Simulation summary

DFT (r2SCAN) predicts that Th2CoAu (space group #11) has a states at the Fermi level per eV per atom of its element (Th 6d) of 0.72, a states at the Fermi level per eV per atom of its element (Th 5f) of 0.19, a states at the Fermi level per eV per atom of its element (Co 3d) of 0.40 and a states at the Fermi level per eV per atom of its element (Au 5d) of 0.052.
DFT (r2SCAN) gives Rh7Sn3B2 (space group Cmmm) a states at the Fermi level per eV per atom of its element (Rh 4d) of 0.49, a states at the Fermi level per eV per atom of its element (Sn 5s) of 0.025, a states at the Fermi level per eV per atom of its element (Sn 5p) of 0.12 and a states at the Fermi level per eV per atom of its element (B 2p) of 0.021.
DFT (r2SCAN) gives Mg4SnSb (space group #123) a states at the Fermi level per eV per atom of its element (Sn 5s) of 0.022, a states at the Fermi level per eV per atom of its element (Sn 5p) of 0.088, a states at the Fermi level per eV per atom of its element (Sb 5s) of 0.073 and a states at the Fermi level per eV per atom of its element (Sb 5p) of 0.084.
DFT (r2SCAN) predicts that CaSn5 (space group Cmmm) has a states at the Fermi level per eV per atom of its element (Ca 3d) of 0.35, a states at the Fermi level per eV per atom of its element (Sn 5s) of 0.059 and a states at the Fermi level per eV per atom of its element (Sn 5p) of 0.41.
DFT (r2SCAN) gives Y3Fe2Ga9 (space group #71) a states at the Fermi level per eV per atom of its element (Y 4d) of 0.42, a states at the Fermi level per eV per atom of its element (Fe 3d) of 0.64, a states at the Fermi level per eV per atom of its element (Ga 4s) of 0.025 and a states at the Fermi level per eV per atom of its element (Ga 4p) of 0.15.
DFT (r2SCAN) predicts that TbRhIn5 (space group #123) has a states at the Fermi level per eV per atom of its element (Tb 5d) of 0.39, a states at the Fermi level per eV per atom of its element (Rh 4d) of 0.33, a states at the Fermi level per eV per atom of its element (In 5s) of 0.043 and a states at the Fermi level per eV per atom of its element (In 5p) of 0.20.
DFT (r2SCAN) predicts that Zr5Ir2Bi2 (space group #64) has a states at the Fermi level per eV per atom of its element (Zr 4d) of 0.96, a states at the Fermi level per eV per atom of its element (Ir 5d) of 0.31, a states at the Fermi level per eV per atom of its element (Bi 6s) of 0.021 and a states at the Fermi level per eV per atom of its element (Bi 6p) of 0.31.
DFT (r2SCAN) predicts that Sc6Mn2Ga (space group #71) has a states at the Fermi level per eV per atom of its element (Sc 3d) of 0.83, a states at the Fermi level per eV per atom of its element (Mn 3d) of 0.69, a states at the Fermi level per eV per atom of its element (Ga 4s) of 0.015 and a states at the Fermi level per eV per atom of its element (Ga 4p) of 0.23.
DFT (r2SCAN) gives Ta2ReBe2 (space group P4/mbm) a states at the Fermi level per eV per atom of its element (Ta 5d) of 0.34 and a states at the Fermi level per eV per atom of its element (Re 5d) of 0.45.
DFT (r2SCAN) gives Y2Ge2Bi (space group #127) a states at the Fermi level per eV per atom of its element (Y 4d) of 0.57, a states at the Fermi level per eV per atom of its element (Ge 4s) of 0.048, a states at the Fermi level per eV per atom of its element (Ge 4p) of 0.28, a states at the Fermi level per eV per atom of its element (Bi 6s) of 0.026 and a states at the Fermi level per eV per atom of its element (Bi 6p) of 0.43.
DFT (r2SCAN) gives Sc2RhAl (space group #123) a states at the Fermi level per eV per atom of its element (Sc 3d) of 0.54, a states at the Fermi level per eV per atom of its element (Rh 4d) of 0.62 and a states at the Fermi level per eV per atom of its element (Al 3p) of 0.23.
DFT (r2SCAN) predicts that Zr2SnN (space group R-3m) has a states at the Fermi level per eV per atom of its element (Zr 4d) of 0.66, a states at the Fermi level per eV per atom of its element (Sn 5s) of 0.037, a states at the Fermi level per eV per atom of its element (Sn 5p) of 0.25 and a states at the Fermi level per eV per atom of its element (N 2p) of 0.068.
DFT (r2SCAN) gives V4CrRu3 (space group Pmmm) a states at the Fermi level per eV per atom of its element (V 3d) of 1.10, a states at the Fermi level per eV per atom of its element (Cr 3d) of 0.25 and a states at the Fermi level per eV per atom of its element (Ru 4d) of 0.45.
DFT (r2SCAN) gives LaNi2PtB (space group Imma) a states at the Fermi level per eV per atom of its element (La 5d) of 0.52, a states at the Fermi level per eV per atom of its element (La 4f) of 0.058, a states at the Fermi level per eV per atom of its element (Ni 3d) of 0.42, a states at the Fermi level per eV per atom of its element (Pt 5d) of 0.33 and a states at the Fermi level per eV per atom of its element (B 2p) of 0.43.
DFT (r2SCAN) gives La4RhSn2 (space group P21/m) a states at the Fermi level per eV per atom of its element (La 5d) of 0.49, a states at the Fermi level per eV per atom of its element (La 4f) of 0.054, a states at the Fermi level per eV per atom of its element (Rh 4d) of 0.15, a states at the Fermi level per eV per atom of its element (Sn 5s) of 0.009 and a states at the Fermi level per eV per atom of its element (Sn 5p) of 0.17.
DFT (r2SCAN) gives HoAl3 (space group Pm-3m) a states at the Fermi level per eV per atom of its element (Ho 5d) of 0.42 and a states at the Fermi level per eV per atom of its element (Al 3p) of 0.17.